[r2SCAN meta-GGA] YRhB4 (Pbam): average QTAIM charge of Y = 1.82 e, average QTAIM charge of Rh = -0.16 e, average QTAIM charge of B = -0.42 e
[r²SCAN+rVV10] C16H16Ag2F6N2O6S4 (No. 2): average QTAIM charge of F = -0.68 e
[r2SCAN meta-GGA] Co12Ni17 (No. 217): average QTAIM charge of Co = 0.08 e, average QTAIM charge of Ni = -0.06 e
[r²SCAN+rVV10] ZrTeSe (No. 12): average QTAIM charge of Zr = 1.90 e, average QTAIM charge of Te = -0.87 e, average QTAIM charge of Se = -1.03 e
[r²SCAN+rVV10] K3BiPu2Se6 (No. 12): average QTAIM charge of K = 0.80 e, average QTAIM charge of Bi = 1.20 e, average QTAIM charge of Pu = 1.74 e, average QTAIM charge of Se = -1.18 e
[r2SCAN meta-GGA] Cs2PtH6 (No. 225): average QTAIM charge of Cs = 0.83 e, average QTAIM charge of Pt = 0.11 e, average QTAIM charge of H = -0.30 e
[r²SCAN+rVV10] K2Hg3Si2S8 (No. 5): average QTAIM charge of K = 0.84 e, average QTAIM charge of Hg = 0.58 e, average QTAIM charge of Si = 2.69 e, average QTAIM charge of S = -1.10 e
[r2SCAN meta-GGA] ScMgPt (No. 62): average QTAIM charge of Sc = 1.61 e, average QTAIM charge of Mg = 1.50 e, average QTAIM charge of Pt = -3.11 e
[r2SCAN meta-GGA] Pd12SnBi3 (P4/mmm): average QTAIM charge of Pd = -0.23 e, average QTAIM charge of Sn = 0.86 e, average QTAIM charge of Bi = 0.65 e
[r2SCAN meta-GGA] ordered ScGa1.5Al0.5 (No. 69): average QTAIM charge of Sc = 1.39 e, average QTAIM charge of Ga = -1.17 e, average QTAIM charge of Al = 0.73 e
[r²SCAN+U] Na2BiMoF8 (P2/m): average QTAIM charge of Na = 0.91 e, average QTAIM charge of Bi = 2.27 e, average QTAIM charge of Mo = 2.18 e, average QTAIM charge of F = -0.79 e
[r2SCAN meta-GGA] Pt2CuAu6 (No. 12): average QTAIM charge of Pt = -0.08 e, average QTAIM charge of Cu = 0.45 e, average QTAIM charge of Au = -0.05 e